Simulation summary

* NaCl·H2O (Pmma): rev-vdW-DF2 unit cell volume (Z = 2) 141.6 Å³
* tetragonal BaCuGa (P4/nmm, #129): r²SCAN (remark: doubtful: it relaxed to a cell whose proportions differ from the given one's by over 8%) unit cell volume 177.2 Å³, number of formula units Z 2
* YbCuBi (P63mc): GGA-PBE unit cell volume (6 atoms) 142.7 Å³
* triclinic F$_{4}$O$_{2}$P$_{2}$ (P-1, #2): r²SCAN+D4 unit cell volume (Z = 2) 239.2 Å³
* orthorhombic CdHgSeTe (Pmm2, #25): Stillinger-Weber (force field) unit cell volume 123.1 Å³, number of atoms in the cell 4, volume per atom 30.78 Å³
* orthorhombic Ba$_{2}$InTe$_{5}$Y (Cmc2$_{1}$, #36): MS2 unit cell volume (Z = 4) 1310 Å³
* orthorhombic NTiZr$_{2}$ (Immm, #71): GGA-PBEsol unit cell volume 131.7 Å³, number of atoms in the cell 8
* C10H12Sb2O4 (P-1): rVV10 unit cell volume (28 atoms) 324.2 Å³